Simulation summary

According to PET-OMat-S+D3(BJ) (machine-learned potential), BaMg2Sb2O8 (space group R-3, rhombohedral) (remark: without LO-TO splitting) has a top zone-centre optical mode of 773 1/cm. According to r2SCAN meta-GGA, NaEuGeO4 (space group Pnma) (at 300 K) has a heat-carrier mean free path (median) of 31 nm, a median speed of heat-carrying phonons of 2.5 km s⁻¹ and a median lifetime of heat-carrying phonons of 13 ps. At the HSE06 hybrid DFT level, LuGeAsTe4 (space group Pnma, orthorhombic) shows a calculated Eg of 0.60 eV. According to r2SCAN meta-GGA, YCoH6 (space group R-3m, rhombohedral) has a minimum optical phonon frequency ω_min at the Γ point (imaginary modes negative) of 90.37 1/cm. At the SCAN level, LaAlCO (space group P63mc) shows a volume of 15.3 Å3/atom. At the r2SCAN+U level, V2OF5 (space group P1, triclinic) shows an elastic constant C24 of -0.6 GPa, an elastic constant C25 of -0.3 GPa, an elastic constant C26 of -13.1 GPa, an elastic constant C34 of 1.5 GPa, an elastic constant C35 of -1.5 GPa and an elastic constant C36 of -12.7 GPa. At the r2SCAN meta-GGA level, Pd5GeSb (space group P4/mmm) shows an average net Bader charge per Pd atom of -0.22 e, an average net Bader charge per Ge atom of 0.51 e and an average net Bader charge per Sb atom of 0.57 e. At the r2SCAN meta-GGA level, TaMn2Ga5 (space group I4/mmm, tetragonal) shows an E_form of -0.16 eV per atom.